First-principles data

Q: What does PBEsol+DMFT give for RuBaPF (P4/nmm) (uniaxial strain ε = -1% along [100])?
A: The electronic heat capacity coefficient is 2.800 mJ/(mol K²).

Q: What does PBEsol+DMFT give for Cr₂Mn₃Ta (Cmmm)?
A: The electronic heat capacity coefficient is 32.904 mJ/(mol K²).

Q: What does PBEsol+DMFT give for CoS (cobaltous sulfide) (P4/nmm)?
A: The electronic heat capacity coefficient is 9.062 mJ/(mol K²).

Task: estimate the PBEsol+DMFT result for CoPd₂Re (I4/mmm) (at the lattice parameters of MnPd₂Co).
Answer: electronic heat capacity coefficient 11.780 mJ/(mol K²)